{"compound": "AgRbCl₂", "space_group": "P4/mmm", "method": "LDA", "remark": "doubtful: the cell and its end members may not have kept one structure", "excess enthalpy over a mechanical mixture of Fm-3m RbCl and Fm-3m AgCl [meV atom⁻¹]": 181.2}
{"compound": "Rb3AgCl4", "space_group": "Pm-3m", "method": "PBEsol", "remark": "doubtful: the cell and its end members may not have kept one structure", "excess enthalpy over a mechanical mixture of Fm-3m RbCl and Fm-3m AgCl [meV atom⁻¹]": 112.5}